DFT results

r²SCAN+U predicts that triclinic Cr5O16P4 (P-1) has an energy above hull of 45 meV/atom and a density of 3.55 g/cm³.
r²SCAN+U predicts that orthorhombic BaCeIO2 (Cmcm) has an energy above hull of 33 meV/atom and a density of 5.49 g/cm³.
r²SCAN+rVV10 gives monoclinic Cs3I7Th (Cm) an energy above hull of 83 meV/atom, a cohesive energy of 3.30 eV/atom, a density of 4.41 g/cm³ and a formation energy with spin-orbit coupling of -1.572 eV/atom.
r²SCAN+rVV10 gives Sc2GeTe4 (C2/m) an energy above hull of 52 meV/atom, a cohesive energy of 4.21 eV/atom, a density of 5.42 g/cm³ and a formation energy with spin-orbit coupling of -0.989 eV/atom.
r²SCAN+rVV10 gives monoclinic Cl5GeSrTl (C2/c) an energy above hull of 103 meV/atom, a cohesive energy of 3.55 eV/atom, a density of 3.60 g/cm³ and a formation energy with spin-orbit coupling of -1.661 eV/atom.
r²SCAN+rVV10 predicts that orthorhombic AcCsMnSe3 (Cmcm) has an energy above hull of 44 meV/atom, a cohesive energy of 4.40 eV/atom, a density of 5.22 g/cm³ and a formation energy with spin-orbit coupling of -1.700 eV/atom.
r²SCAN+rVV10 predicts that Cs2Li2CeSe4 (C2/m) has an energy above hull of 0.0 meV/atom, a cohesive energy of 3.88 eV/atom and a density of 4.65 g/cm³.
r²SCAN+rVV10 predicts that C14H19NO4S (P21) has an energy above hull of 162 meV/atom, a cohesive energy of 4.68 eV/atom and a density of 1.44 g/cm³.
r²SCAN+rVV10 predicts that Rb3PrEr2S6 (C2/m) (remark: 4f levels left out) has an energy above hull of 8 meV/atom and a density of 4.67 g/cm³.
r²SCAN+U+rVV10 predicts that monoclinic Bi2F8Ni (C2/m) has an energy above hull of 113 meV/atom, a density of 7.54 g/cm³ and a formation energy with spin-orbit coupling of -2.331 eV/atom.
r²SCAN+rVV10 predicts that monoclinic CeNa2Te4U (P2/m) has an energy above hull of 0.0 meV/atom, a cohesive energy of 4.19 eV/atom, a density of 5.84 g/cm³ and a formation energy with spin-orbit coupling of -1.342 eV/atom.
r²SCAN+rVV10 predicts that hexagonal vanadium diselenide (P-6m2) has an energy above hull of 6 meV/atom, a cohesive energy of 4.30 eV/atom and a density of 5.63 g/cm³.